Q: What does HSE12s give for trigonal MgBeZnTe3 in P3m1?
A: The conventional cell volume (6 atoms) is 169.3 Å³.

Q: What does PBEsol give for tetragonal Sr2RuGaN in P4/mmm?
A: The conventional cell volume is 106.2 Å³ and the number of atoms in the cell is 5.

Task: estimate the r2SCAN result for trigonal AlBNP in P3m1.
Answer: conventional cell volume 45.81 Å³, number of formula units Z 1 and volume per atom 11.45 Å³

Q: What does PBEsol give for tetragonal BSi2Sb in I-42d?
A: The conventional cell volume is 291.8 Å³ and the number of formula units Z is 4.

Task: estimate the SevenNet-l3i5 (machine-learned potential) result for InTaO4 in C2/m.
Answer: conventional cell volume (Z = 4) 353.2 Å³

Q: What does r2SCAN give for orthorhombic Ce3AlS6 in Cmc21?
A: The conventional cell volume (Z = 4) is 1018 Å³.

Q: What does PBEsol give for monoclinic Mo7Ni in P2/m?
A: The conventional cell volume is 118.2 Å³ and the number of formula units Z is 1.

Q: What does PBEsol give for trigonal ScGaAl2N4 in P3m1?
A: The conventional cell volume is 185.5 Å³ and the number of formula units Z is 2.

Task: estimate the PET-MAD-S 1.6 (machine-learned potential) result for orthorhombic Ta2O5 in Pmmn.
Answer: conventional cell volume 193.3 Å³ and number of formula units Z 2

Q: What does r2SCAN give for monoclinic Mg3Y2Co2 in C2/m?
A: The conventional cell volume (14 atoms) is 287.5 Å³.

Task: estimate the PBEsol result for Na2AsPS4 in P1.
Answer: conventional cell volume (8 atoms) 180.4 Å³ and volume per atom 22.55 Å³

Task: estimate the PBEsol result for rhombohedral Cu2AlInO4 in R-3m.
Answer: conventional cell volume (hexagonal axes) 563.1 Å³, number of formula units Z 6 and volume per atom 11.73 Å³

Task: estimate the r2SCAN result for monoclinic Nb2S5 in C2/c.
Answer: conventional cell volume (28 atoms) 644.7 Å³ and volume per atom 23.03 Å³

Task: estimate the r2SCAN result for monoclinic Li2GeS3 in Cc.
Answer: conventional cell volume 487.5 Å³ and number of formula units Z 4

Task: estimate the HSE06 result for trigonal HgMn3SeTe3 in P3m1 (remark: not the ground state).
Answer: conventional cell volume (Z = 1) 254.5 Å³

Task: estimate the SevenNet-0 (machine-learned potential) result for orthorhombic Ti3MoCo2Ge3 in Amm2.
Answer: conventional cell volume (Z = 2) 261.3 Å³

Task: estimate the SevenNet-0 (machine-learned potential) result for In4P2AsSb in I-4.
Answer: conventional cell volume (16 atoms) 471.8 Å³

Q: What does HSEsol+SOC give for monoclinic Ca4Pd4ZnHg in C2/m?
A: The conventional cell volume (20 atoms) is 429.8 Å³.

Task: estimate the HSE06 result for orthorhombic Cu2Al in Cmcm.
Answer: conventional cell volume (12 atoms) 152.3 Å³ and volume per atom 12.69 Å³

Task: estimate the PBEsol result for triclinic Cu2InAlS2Se2 in P1.
Answer: conventional cell volume 167.3 Å³ and number of atoms in the cell 8

Task: estimate the PET-MAD-S 1.6 (machine-learned potential) result for HfZrNbN3 in I4mm.
Answer: conventional cell volume 139.1 Å³ and number of atoms in the cell 12

Q: What does PBE give for In5AlAs6 in Cm?
A: The conventional cell volume (24 atoms) is 683.6 Å³ and the volume per atom is 28.48 Å³.

Task: estimate the r2SCAN result for matlockite-type SrClF in P4/nmm.
Answer: conventional cell volume (Z = 2) 118.6 Å³

Q: What does HSE06 give for hexagonal Ag5Sn in P-62m?
A: The conventional cell volume is 111.4 Å³ and the number of formula units Z is 1.